Ge/Si0.4375Ge0.5625 interface on Si0.4375Ge0.5625(001) by HSE06 with spin–orbit coupling → electron barrier from the first layer into the second -0.186 eV, hole barrier from the first layer into the second 0.456 eV, computed first layer's gap 0.688 eV, computed second layer's gap 0.958 eV
In0.625Al0.375As/GaSb interface on InP0.875Sb0.125(001) by HSE06 with spin–orbit coupling → electron barrier from the first layer into the second 0.541 eV, hole barrier from the first layer into the second -0.916 eV, computed first layer's gap 1.072 eV, computed second layer's gap 0.698 eV